Simulation summary

Calculations on TiVSi2 (space group Pmmm) with PBE yield a cell volume V of 55.15 Å³ and a number of atoms in the cell of 4. Calculations on GdLuO2Se (space group Cmce) with r2SCAN yield a unit cell volume of 697.2 Å³, a number of formula units Z of 8 and a volume per atom of 17.43 Å³. Calculations on klockmannite CuSe with r2SCAN yield a unit cell volume of 238.3 Å³ and a number of atoms in the cell of 12. Calculations on In2PAs (space group I-42d) with PET-OMat-S+D3(BJ) (machine-learned potential) yield a cell volume of 432.2 Å³, a number of formula units Z of 4 and a volume per atom of 27.01 Å³. With PET-OMat-S (machine-learned potential), we obtain for Cu2Al9 (space group P21/c) a unit cell volume of 351.2 Å³ and a number of formula units Z of 2. Calculations on ZnPtF6 (space group R-3) with MACE-MPA-0 (machine-learned potential) yield a unit-cell volume (hexagonal axes) of 323.8 Å³ and a number of formula units Z of 3. Calculations on Ge6SSe2Te3 (space group C2/m) with vdW-DF-cx yield a cell volume (24 atoms) of 585.2 Å³. Calculations on K2CoO3 (space group Cmcm) with r2SCAN yield a unit cell volume (24 atoms) of 356.4 Å³ and a volume per atom of 14.85 Å³. With PET-OMat-S (machine-learned potential), we obtain for ZnCd4S4Se (space group P1) a unit-cell volume (10 atoms) of 255.3 Å³. With r2SCAN, we obtain for MgCu4Al (space group F-43m) a unit cell volume (24 atoms) of 320.2 Å³. With HSE06, we obtain for Ba2PbTeO6 (space group C2/m) a unit cell volume (20 atoms) of 324.0 Å³ and a volume per atom of 16.20 Å³. Calculations on K3Sb2(NO3)2F7 (space group C2/m) with r²SCANh yield a unit cell volume (40 atoms) of 597.6 Å³ and a volume per atom of 14.94 Å³.